Calculated properties

Within r²SCAN+rVV10, ZrAsTe (Immm) (temperature: 600) (remark: without scattering by electrons; metallic, and in good metals electrons carry most of the heat; the lattice part leaves out scattering by electrons, so may be too high) is found to have a r2SCAN Boltzmann-transport lattice thermal conductivity κl along the best-conducting direction at 600 K of 7.38 W m⁻¹ K⁻¹, an isotopically pure average lattice thermal conductivity at 600 K (r2SCAN, BTE) of 5.16 W m⁻¹ K⁻¹, a phononic thermal conductivity κph parallel to the crystallographic a axis at 600 K from the BTE at the r2SCAN level of 7.38 W m⁻¹ K⁻¹, a phonon thermal conductivity along b at 600 K from r²SCAN Boltzmann transport calculations of 3.58 W m⁻¹ K⁻¹ and a lattice thermal conductivity along [001] at 600 K obtained by solving the BTE with r2SCAN force constants of 4.27 W m⁻¹ K⁻¹.